Crystal & Space group & Method & Result \\
\hline
BaHgZn3Te5 & P213 & r2SCAN+rVV10 & conventional cell volume 1244 Å³; number of atoms in the cell 40; volume per atom 31.10 Å³ \\
PtMoS4 & C2/m & r2SCAN+rVV10 & conventional cell volume 226.0 Å³; number of atoms in the cell 12 \\
cadmium chloride & P-4m2 & LDA & conventional cell volume 76.66 Å³; number of atoms in the cell 3 \\
GeHfO4 & P321 & PBEsol & conventional cell volume 257.2 Å³; number of formula units Z 2 \\
AgCaScF6 & P3 & HSE06 & conventional cell volume (9 atoms) 107.3 Å³ \\
HfZrSe4 & P21/m & r2SCAN & conventional cell volume (12 atoms) 280.2 Å³ \\
Sc2HfAu & P4/mmm & OFR2 & conventional cell volume (4 atoms) 83.29 Å³ \\
RhIr2Al3 & P4/mmm & r2SCAN-L & conventional cell volume (6 atoms) 80.89 Å³; volume per atom 13.48 Å³ \\